Calculated properties

| Compound | Symmetry | Method | Result | observed |
|---|---|---|---|---|
| V2FeIr9 | P4/mmm | r²SCAN | E_hull 8 meV/atom; cohesive energy of the solid 6.91 eV per atom; DOS at EF 0.64 per eV per atom; unrenormalised electronic heat capacity coefficient 18.0 mJ/(mol K²); crystal density 18.89 g cm⁻³; energy of formation including the spin-orbit interaction -0.399 eV per atom | - |
| zirconium titanium silicide ZrTiSi | #129 | r²SCAN | E_hull 9 meV/atom; cohesive energy of the solid 5.85 eV per atom; DOS at EF 0.47 per eV per atom; unrenormalised electronic heat capacity coefficient 3.33 mJ/(mol K²); crystal density 5.22 g cm⁻³ | - |
| Hf-Pd-Pt-Au compound HfPdPtAu | #119 | r²SCAN | E_hull 10 meV/atom; cohesive energy of the solid 5.74 eV per atom; DOS at EF 0.28 per eV per atom; unrenormalised electronic heat capacity coefficient 2.64 mJ/(mol K²); crystal density 16.96 g cm⁻³; energy of formation including the spin-orbit interaction -0.856 eV per atom | - |
| V-Rh-Ga compound V3Rh6Ga | #11 | r²SCAN | E_hull 35 meV/atom; cohesive energy of the solid 5.42 eV per atom; DOS at EF 0.54 per eV per atom; unrenormalised electronic heat capacity coefficient 12.7 mJ/(mol K²); crystal density 10.27 g cm⁻³ | - |
| Hf4BiSbAs2 | #187 | r²SCAN | E_hull 0.0 meV/atom; cohesive energy of the solid 5.33 eV per atom; DOS at EF 0.24 per eV per atom; unrenormalised electronic heat capacity coefficient 4.48 mJ/(mol K²); crystal density 11.26 g cm⁻³; energy of formation including the spin-orbit interaction -0.821 eV per atom | - |
| Ti-Mn-Cu compound Ti2MnCu | #123 | r²SCAN | E_hull 15 meV/atom; cohesive energy of the solid 4.25 eV per atom; DOS at EF 0.89 per eV per atom; unrenormalised electronic heat capacity coefficient 8.36 mJ/(mol K²); crystal density 6.53 g cm⁻³ | - |
| V-Cr-Ga compound VCrGa | #12 | r²SCAN | E_hull 98 meV/atom; cohesive energy of the solid 3.78 eV per atom; DOS at EF 0.38 per eV per atom; unrenormalised electronic heat capacity coefficient 2.67 mJ/(mol K²); crystal density 7.13 g cm⁻³ | - |
| La-Ag-Zn-In compound La2Ag3Zn4In | #115 | r²SCAN | E_hull 54 meV/atom; cohesive energy of the solid 2.78 eV per atom; DOS at EF 0.73 per eV per atom; unrenormalised electronic heat capacity coefficient 17.1 mJ/(mol K²); crystal density 7.58 g cm⁻³ | - |
| lithium germanide Li7Ge2 | #65 | r²SCAN | E_hull 19 meV/atom; cohesive energy of the solid 2.43 eV per atom; DOS at EF 0.11 per eV per atom; unrenormalised electronic heat capacity coefficient 2.34 mJ/(mol K²); crystal density 2.38 g cm⁻³ | density = 2.25 g/cm³ |
| Ta-Mo-Mn compound Ta6Mo5Mn | #71 | r²SCAN | E_hull 25 meV/atom; cohesive energy of the solid 6.76 eV per atom; DOS at EF 0.63 per eV per atom; unrenormalised electronic heat capacity coefficient 17.8 mJ/(mol K²); crystal density 13.61 g cm⁻³; energy of formation including the spin-orbit interaction -0.171 eV per atom | - |
| SrY2In2 | P4/mbm | r²SCAN | E_hull 110 meV/atom; cohesive energy of the solid 3.41 eV per atom; DOS at EF 0.75 per eV per atom; unrenormalised electronic heat capacity coefficient 8.80 mJ/(mol K²); crystal density 5.46 g cm⁻³ | - |
| Y-Rh-In compound YRh4In6 | #121 | r²SCAN | E_hull 89 meV/atom; cohesive energy of the solid 4.15 eV per atom; DOS at EF 0.54 per eV per atom; unrenormalised electronic heat capacity coefficient 13.9 mJ/(mol K²); crystal density 8.44 g cm⁻³ | - |